DFT-PBE run on Al3GaAs4 (space group P-43m) finished: unit cell volume (8 atoms) = 188.8 Å³
DFT-r2SCAN run on scandium monosilicide (ScSi) (space group Pnma, no. 62) finished: unit cell volume (8 atoms) = 144.8 Å³, volume per atom = 18.10 Å³
DFT-r2SCAN run on intermetallic La₂MgAg₂ (space group Immm, no. 71) finished: unit cell volume (10 atoms) = 271.0 Å³
PET-OMat-S (machine-learned potential) run on LiCa2Mg (space group Fm-3m) finished: unit cell volume = 502.8 Å³, number of formula units Z = 4
DFT (LDA) run on Pb₂Se₂VO₈Cl (space group P2₁, no. 4) finished: unit cell volume = 413.4 Å³, number of formula units Z = 2
r²SCAN+D3(BJ) run on 1T-vanadium(IV) selenide finished: unit cell volume (3 atoms) = 60.91 Å³, volume per atom = 20.30 Å³
r²SCAN+rVV10 run on RbAuI₂ (rubidium gold iodide) (space group C2/c, no. 15) finished: unit cell volume = 665.4 Å³, number of formula units Z = 4, volume per atom = 41.59 Å³
r²SCAN+rVV10 run on Tl2TiO3 (space group Pnma) finished: unit cell volume = 446.9 Å³, number of formula units Z = 4
DFT-PBEsol run on Pb₄SO₇ (space group R3, no. 146) finished: unit cell volume (hexagonal axes) = 496.4 Å³, number of atoms in the cell = 36
r²SCAN+rVV10 run on Lu₂FeGaC (lutetium iron gallium carbide) (space group P4/mmm, no. 123) finished: unit cell volume (5 atoms) = 81.84 Å³, volume per atom = 16.37 Å³
DFT-r2SCAN run on LuCuSn (space group P63mc) finished: unit cell volume = 122.4 Å³, number of formula units Z = 2
r²SCAN+rVV10 run on OF₇P (space group P1̄, no. 2) finished: unit cell volume = 240.7 Å³, number of atoms in the cell = 18
PW91 run on W₂MoO₉ (tungsten molybdenum oxide) (space group Cmmm, no. 65) finished: unit cell volume = 337.8 Å³, number of atoms in the cell = 24
PET-MAD-S 1.6 (machine-learned potential) run on ZnInTlMgF₆ (space group F4̄3m, no. 216) finished: unit cell volume = 549.4 Å³, number of formula units Z = 4
DFT-PBEsol run on Y₃Mn₄Ge₄ (yttrium manganese germanide) (space group Immm, no. 71) finished: unit cell volume = 378.7 Å³, number of atoms in the cell = 22
DFT-r2SCAN run on LaGaAl₂Sb₄ (lanthanum gallium aluminum antimonide) (space group Cm, no. 8) finished: unit cell volume (Z = 2) = 494.2 Å³, volume per atom = 30.89 Å³
r²SCAN+rVV10 run on C₄S₆ (space group P2₁/c, no. 14) finished: unit cell volume (20 atoms) = 379.6 Å³, volume per atom = 18.98 Å³
DFT-r2SCAN run on Hf₄CuNi₃Ge₈ (hafnium copper nickel germanide) (space group I4̄2m, no. 121) finished: unit cell volume (32 atoms) = 505.8 Å³
DFT-r2SCAN run on Al₂Cu₂STe₃ (space group C2, no. 5) finished: unit cell volume = 397.3 Å³, number of formula units Z = 2
DFT (LDA) run on SnGeO₂ (space group P4/nmm, no. 129) finished: unit cell volume = 119.1 Å³, number of atoms in the cell = 8
PET-OMAD-S (machine-learned potential) run on PbSb (lead antimonide) (space group P6̄m2, no. 187) finished: unit cell volume = 56.41 Å³, number of formula units Z = 1, volume per atom = 28.21 Å³
PET-OMat-S (machine-learned potential) run on Co4CuAl5 (space group P4/mmm) finished: unit cell volume (Z = 1) = 119.4 Å³
DFT-r2SCAN run on MnCoSi (manganese cobalt silicide) (space group Cm, no. 8) (remark: not the ground state; doubtful) finished: unit cell volume (12 atoms) = 129.0 Å³
MACE-MPA-0 (machine-learned potential) run on intermetallic PdZn (space group Pmmn, no. 59) finished: unit cell volume = 59.67 Å³, number of formula units Z = 2
DFT-r2SCAN run on intermetallic YAu₈Ga₂ (space group C2/m, no. 12) finished: unit cell volume = 407.7 Å³, number of formula units Z = 2, volume per atom = 18.53 Å³
r²SCAN+U run on Cr(IO3)(SeO3) (space group P3) finished: unit cell volume = 372.3 Å³, number of atoms in the cell = 27, volume per atom = 13.79 Å³
r²SCAN+rVV10 run on PrInTe₂ (praseodymium indium telluride) (space group R3̄m, no. 166) finished: unit cell volume (hexagonal axes) = 423.8 Å³, number of formula units Z = 3, volume per atom = 35.32 Å³
DFT-r2SCAN run on FeNi₂Te (iron nickel telluride) (space group I4/mmm, no. 139) finished: unit cell volume (Z = 4) = 268.8 Å³
DFT-PBEsol run on zinc blende cadmium(II) telluride (space group F4̄3m, no. 216) finished: unit cell volume (Z = 4) = 273.7 Å³, volume per atom = 34.21 Å³
DFT-r2SCAN run on ScGaN₂ (scandium gallium nitride) (space group R3̄m, no. 166) finished: unit cell volume (hexagonal axes) = 125.2 Å³, number of formula units Z = 3, volume per atom = 10.44 Å³
SCAN run on Sc2(CN2)3 (space group R-3c) finished: unit cell volume (hexagonal axes, Z = 6) = 885.7 Å³, volume per atom = 13.42 Å³
DFT-r2SCAN run on InAl₄P₂Sb₃ (space group Imm2, no. 44) finished: unit cell volume = 531.5 Å³, number of atoms in the cell = 20, volume per atom = 26.58 Å³